HSE06 hybrid DFT gives the Li_Cd defect in MgCd₂Te₃ (Cc) (Wyckoff position 4a (0.0, 0.42, 0.0)) (remark: further charges may be stable) an E(-1/+1) - E_VBM of 0.15 eV and an E_CBM - E(-1/+1) of 2.00 eV.